First-principles data

Crystal & Symmetry & Theory & Convex hull distance ΔE$_{hull}$ [meV atom⁻¹] & Cohesive energy per atom [eV per atom] & Electronic density of states at the Fermi level N(E$_F$) [per eV per atom] & Bare electronic specific heat coefficient γ [mJ/(mol K²)] & Density [g/cc] \\
\hline
orthorhombic Mg$_3$Sr$_2$ & Fdd2 & r²SCAN & 69 & 1.78 & 0.78 & 9.15 & 2.33 \\